Computed values

Crystal  Space group  Theory  Result
calcium peroxide  I4/mmm, tetragonal  r²SCAN  cell volume V 71.94 Å³; number of atoms in the cell 6; volume per atom 11.99 Å³
iron diboride  Pnma, orthorhombic  r²SCAN  cell volume V 85.14 Å³; number of formula units Z 4
Ba$_4$Ga$_2$O$_7$  P2$_1$/c, monoclinic  r²SCAN  cell volume V (Z = 6) 1364 Å³
TlAgS  Pnma, orthorhombic  r²SCAN+rVV10  cell volume V (Z = 4) 266.5 Å³
AlB$_2$AsPSb  Cm, monoclinic  r²SCANh  cell volume V (24 atoms) 417.9 Å³
MgPt$_4$PdSb  P4/mmm, tetragonal  MACE-MPA-0 (machine-learned potential)  cell volume V (7 atoms) 120.6 Å³
W$_3$Mo$_2$  Fmmm, orthorhombic  PBEsol  cell volume V 310.9 Å³; number of atoms in the cell 20
Ge$_6$SSe$_2$Te$_3$  C2/m, monoclinic  vdW-DF-cx  cell volume V 585.2 Å³; number of atoms in the cell 24
LuIr$_3$B  P$\bar{6}$m2, hexagonal  r²SCAN  cell volume V 73.05 Å³; number of atoms in the cell 5; volume per atom 14.61 Å³
Li2AgAs  P63/mmc  LDA  cell volume V (Z = 2) 128.3 Å³; volume per atom 16.03 Å³
KGe$_2$V$_3$O$_9$  P6$_3$/mmc, hexagonal  r²SCAN+U  cell volume V 409.5 Å³; number of atoms in the cell 30
La$_2$BiSbO$_8$  C2, monoclinic  PBEsol  cell volume V (Z = 2) 341.6 Å³
CuGaAl  I4mm, tetragonal  r²SCAN  cell volume V 86.49 Å³; number of atoms in the cell 6
barium zirconate  I4/mcm, tetragonal  r²SCAN  cell volume V 297.4 Å³; number of formula units Z 4
Ge$_2$PtS$_2$Te$_2$  C2/m, monoclinic  HSE06+D3  cell volume V 334.4 Å³; number of atoms in the cell 14
Cs$_4$OsH$_6$  Im$\bar{3}$m, cubic  r²SCAN+rVV10  cell volume V 616.7 Å³; number of atoms in the cell 22
Pb$_3$Zn$_2$Te$_5$  C2/m, monoclinic  PET-OMAD-S (machine-learned potential)  cell volume V (20 atoms) 576.8 Å³; volume per atom 28.84 Å³
CaAl$_{12}$  I4/mmm, tetragonal  r²SCAN  cell volume V (Z = 2) 458.6 Å³; volume per atom 17.64 Å³
Hg$_3$BeSeTe$_3$  Pmm2, orthorhombic  HSE06  cell volume V 241.5 Å³; number of formula units Z 1; volume per atom 30.19 Å³
Cd$_2$HgO$_3$  R$\bar{3}$m, rhombohedral  vdW-DF2  cell volume V (hexagonal axes) 304.7 Å³; number of formula units Z 3; volume per atom 16.93 Å³
InAlP$_2$  Pmn2$_1$, orthorhombic  PBEsol  cell volume V 181.8 Å³; number of formula units Z 2; volume per atom 22.73 Å³
YAlAs$_2$  Amm2, orthorhombic  r²SCAN+rVV10  cell volume V (Z = 40) 3803 Å³; volume per atom 23.77 Å³
Bi$_8$RuSb$_3$S$_{16}$Br$_4$  C2/m, monoclinic  r²SCAN+rVV10  cell volume V (64 atoms) 1532 Å³
CdZr$_2$Al  P4/mmm, tetragonal  r²SCAN  cell volume V (4 atoms) 80.92 Å³